Computed values

1. C32H40N2O4 [P1]: r2SCAN+rVV10 energy above the convex hull 119 meV atom⁻¹, E_coh 4.82 eV per atom, crystal density 1.32 g/cm3
2. Sc3AuGa2 [P4/mmm]: optB88-vdW density of states within about 0.2 eV of the Fermi energy 0.768 states/eV per atom
3. Ti3P-type La3Ge [P42/n]: r²SCAN average atomic basin volume of lanthanum from Bader analysis 31.5 Å³, average atomic basin volume of germanium from Bader analysis 34.9 Å³
4. Y6Rh2Al [Immm]: r²SCAN total magnetic moment per atom 0.00 μB/atom
5. orthorhombic Ag2SeO4(011) on cubic BaZrO3(110): r2SCAN+rVV10 ideal work of separation (W_sep) 1.38 J/m^2, closest atomic contact across the interface 2.17 angstrom, interfacial dipole shift -0.288 eV
6. AlAsSiS [P3m1]: HSE06+D3(BJ) calculated E_gap 1.75 eV
7. Cs8Mo3O12(AsO4) [P1]: r2SCAN+U (remark: the magnetic order is undecided) largest atom-resolved magnetic moment 0.44 Bohr magnetons, saturation magnetization 0.02 T, FM stabilisation energy against the most favourable competing order 0.0 meV per magnetic atom
8. Cu2TiSe3 [C2/m]: r²SCAN electron–LO-phonon coupling constant αe 0.480, Eb (electron polaron) 12 meV, polaron-renormalized electron effective mass 1.2 mₑ, average longitudinal optical (LO) phonon energy 25 meV
9. wurtzite ZnO [P63mc]: r²SCAN average Zn Bader charge 1.28 e, average O Bader charge -1.28 e
10. Ca2P2O7 [P21/c], neutral O vacancy, site 4e at 0.33 0.59 0.57, O-rich: r²SCAN formation energy without structural relaxation 5.47 eV, net moment change 0.0 Bohr magnetons
11. MoP2O8 [P21212]: r2SCAN+rVV10 and r2SCAN electron–LO-phonon coupling constant αe 6.27, hole Fröhlich coupling constant 9.65, average longitudinal optical (LO) phonon energy 77 meV
12. Ba6Mn5O16 [Cmce]: r2SCAN+U shear modulus G 49.1 GPa, E-modulus 127 GPa, negative ratio of transverse to axial strain 0.29, crystal density 5.96 g/cm3, bulk modulus −V(∂P/∂V) 99.4 GPa, universal anisotropic index 0.36
13. LiMgIrO4 [Imma]: r²SCAN cell volume per atom 11.0 A^3/atom
14. SrSiAs2 [I-42d]: r2SCAN+rVV10 and r2SCAN elastic constant C11 124 GPa, elastic constant C12 48.2 GPa, elastic constant C13 33.4 GPa, elastic constant C33 51.1 GPa, elastic constant C44 22.9 GPa, elastic constant C66 15.7 GPa
15. Ba3Nb2O7 [I4/mmm]: HSE06 calculated E_gap 0.00 eV
16. BaZnSbTe4 [P2/c]: r²SCAN crystal density 5.28 g/cm3, E_coh 2.94 eV per atom
17. interface between V3Si and ZnTe(001): r²SCAN γ_int 1.44 J/m^2
18. Fr2CeAg2Te4 [C2/m]: r2SCAN+rVV10 average Fr Bader charge 0.76 e, average Ag Bader charge 0.10 e, average Ce Bader charge 1.70 e, average Te Bader charge -0.86 e
19. Y2MgZn4Al3 [P-4m2]: r²SCAN small-sphere absorption in water over the 400–700 nm range 14 μm²/μm³, small-sphere absorption in water over the 700–1350 nm range 5.9 μm²/μm³
20. Te [R-3m]: r2SCAN+rVV10 shear modulus G 12.7 GPa, E-modulus 32.5 GPa, negative ratio of transverse to axial strain 0.28, crystal density 6.20 g/cm3, bulk modulus −V(∂P/∂V) 23.2 GPa, universal anisotropic index 1.2; vs measured: Te (P3121): Young's modulus = 41.369 GPa, bulk modulus = 23 GPa (measurement temperature between 1 and 300 K); Te (hcp): density = 6240 kg/m³; Te (hexagonal, P3121): Poisson's ratio = 0.33; Te (trigonal, P3121): shear modulus = 16 GPa
21. GeOSe [Cc]: r²SCAN non-SOC r2SCAN band gap 2.15 eV
22. TaPd [P4/mmm]: SevenNet-l3i5 (machine-learned potential) (remark: without LO-TO splitting) highest optical phonon frequency at Γ 197 cm⁻¹
23. K3LaPu2S6 [C2/m]: r2SCAN+rVV10 saturation magnetization 0.35 T
24. trigonal La2O3(01-11)/rhombohedral KLaTe2(0001), lattice match 2: r2SCAN+rVV10 with HSE06 band edges valence band offset of the film with respect to the substrate -2.26 eV, conduction band offset of the film with respect to the substrate 1.05 eV